DFT results

According to r²SCAN, GaAlAsP [R3m] (remark: signs depend on the cell's orientation) has an ionic part of the EO coefficient r22 of 0.54 pm/V, an ionic part of the EO coefficient r33 of -0.68 pm/V, an ionic part of the EO coefficient r13 of 0.28 pm/V and an ionic part of the EO coefficient r51 of 0.37 pm/V.

At the r2SCAN and r2SCAN+rVV10 level, wurtzite MgSe [P63mc] (remark: signs depend on the cell's orientation) shows an ionic part of the EO coefficient r33 of 1.31 pm/V, an ionic part of the EO coefficient r13 of -0.48 pm/V and an ionic part of the EO coefficient r51 of -0.41 pm/V.

According to r2SCAN and r2SCAN+rVV10, barium yttrium gallium sulfide (Ba2YGaS5) [Cmc21] (remark: signs depend on the cell's orientation) has an ionic part of the EO coefficient r23 of -1.06 pm/V, an ionic part of the EO coefficient r42 of -0.71 pm/V, an ionic part of the EO coefficient r33 of -0.85 pm/V, an ionic part of the EO coefficient r13 of 0.04 pm/V and an ionic part of the EO coefficient r51 of -0.30 pm/V.

At the r²SCAN level, LaGeSbO6 [P312] (remark: signs depend on the cell's orientation) shows an ionic part of the EO coefficient r22 of 0.19 pm/V and an ionic part of the EO coefficient r41 of -0.16 pm/V.

At the r²SCAN level, AlPO4 [I-4] (remark: signs depend on the cell's orientation) shows an ionic part of the EO coefficient r41 of -0.12 pm/V and an ionic part of the EO coefficient r63 of -0.03 pm/V.

At the r²SCAN level, CdZn4Se5 [I-4m2] (remark: signs depend on the cell's orientation) shows an ionic part of the EO coefficient r51 of 0.46 pm/V and an ionic part of the EO coefficient r13 of 0.24 pm/V.

According to r²SCAN, Ge3Si13 [P1] (remark: signs depend on the cell's orientation) has an ionic part of the EO coefficient r33 of 0.00 pm/V, an ionic part of the EO coefficient r22 of 0.00 pm/V, an ionic part of the EO coefficient r11 of -0.01 pm/V, an ionic part of the EO coefficient r43 of 0.00 pm/V, an ionic part of the EO coefficient r32 of -0.01 pm/V and an ionic part of the EO coefficient r13 of 0.00 pm/V.

At the r²SCAN level, tantalum niobium oxide (TaNbO5) [Cc] (remark: signs depend on the cell's orientation) shows an ionic part of the EO coefficient r11 of -15.1 pm/V, an ionic part of the EO coefficient r33 of 8.49 pm/V, an ionic part of the EO coefficient r42 of 7.95 pm/V, an ionic part of the EO coefficient r62 of -7.73 pm/V, an ionic part of the EO coefficient r23 of 4.38 pm/V and an ionic part of the EO coefficient r51 of 3.16 pm/V.

At the r²SCAN level, scandium zirconium oxide (Sc2Zr8O19) [P-4m2] (remark: signs depend on the cell's orientation) shows an ionic part of the EO coefficient r51 of -0.58 pm/V and an ionic part of the EO coefficient r13 of -0.04 pm/V.

At the r²SCAN level, SrCaNF [R3m] (remark: signs depend on the cell's orientation) shows an ionic part of the EO coefficient r13 of 3.32 pm/V, an ionic part of the EO coefficient r51 of -0.92 pm/V, an ionic part of the EO coefficient r22 of -0.17 pm/V and an ionic part of the EO coefficient r33 of 0.00 pm/V.

At the r²SCAN level, KBePO4 [Pna21] (remark: signs depend on the cell's orientation) shows an ionic part of the EO coefficient r42 of -0.43 pm/V, an ionic part of the EO coefficient r23 of -0.39 pm/V, an ionic part of the EO coefficient r13 of 0.50 pm/V, an ionic part of the EO coefficient r33 of 0.08 pm/V and an ionic part of the EO coefficient r51 of 0.11 pm/V.

At the r²SCAN level, zirconium ruthenium palladium antimonide (Zr2RuPdSb2) [I-42d] (remark: signs depend on the cell's orientation) shows an ionic part of the EO coefficient r63 of 1.45 pm/V and an ionic part of the EO coefficient r41 of 1.04 pm/V.